## trigonal CsNaAsCl6 (P312)
HSE results
magnitude of the largest As magnetic moment within atomic spheres: 0.17 μ_B
magnitude of the largest Cl magnetic moment within atomic spheres: 0.10 μ_B

## orthorhombic Ho2Cu2O5 (Pna21)
HSE results
remark: 4f moments left out
magnitude of the largest Cu magnetic moment within atomic spheres: 0.71 μ_B
magnitude of the largest O magnetic moment within atomic spheres: 0.14 μ_B

## monoclinic Na4CrSbO6 (C2)
HSE results
magnitude of the largest Cr magnetic moment within atomic spheres: 2.51 μ_B

## PaOCl (C2/m)
HSE results
magnitude of the largest Pa magnetic moment within atomic spheres: 0.79 μ_B

## NaLi2PbF8 (P2/m)
HSE results
magnitude of the largest F magnetic moment within atomic spheres: 0.49 μ_B

## Ba3RuN3 (Cmcm)
HSE results
magnitude of the largest Ru magnetic moment within atomic spheres: 0.41 μ_B
magnitude of the largest N magnetic moment within atomic spheres: 0.12 μ_B

## La2CoRhO6 (C2/m)
HSE results
magnitude of the largest Co magnetic moment within atomic spheres: 2.62 μ_B
magnitude of the largest Rh magnetic moment within atomic spheres: 0.62 μ_B

## triclinic Fe3(O2)4(PO4)2 (P-1)
HSE results
magnitude of the largest Fe magnetic moment within atomic spheres: 3.82 μ_B
magnitude of the largest O magnetic moment within atomic spheres: 0.57 μ_B

## RbKFe2Br8 (P-1)
HSE results
magnitude of the largest Fe magnetic moment within atomic spheres: 3.93 μ_B
magnitude of the largest Br magnetic moment within atomic spheres: 0.14 μ_B

## rhombohedral CsCeIn2Br6 (R3)
HSE results
magnitude of the largest Ce magnetic moment within atomic spheres: 0.99 μ_B

## Sr2ScCrO6 (C2/m)
HSE results
magnitude of the largest Cr magnetic moment within atomic spheres: 0.90 μ_B

## monoclinic Li4Ni3SnO8 (C2/m)
HSE results
magnitude of the largest Ni magnetic moment within atomic spheres: 1.70 μ_B
magnitude of the largest O magnetic moment within atomic spheres: 0.16 μ_B

## PdSbO4 (Cmmm)
HSE results
magnitude of the largest Pd magnetic moment within atomic spheres: 0.65 μ_B

## triclinic Gd3UO7 (P-1)
HSE results
magnitude of the largest Gd magnetic moment within atomic spheres: 6.88 μ_B
magnitude of the largest U magnetic moment within atomic spheres: 0.86 μ_B

## rhombohedral CsCr(CO3)2 (R-3)
HSE results
magnitude of the largest Cr magnetic moment within atomic spheres: 2.48 μ_B

## monoclinic TiAu8Zn2 (C2/m)
HSE results
magnitude of the largest Ti magnetic moment within atomic spheres: 0.92 μ_B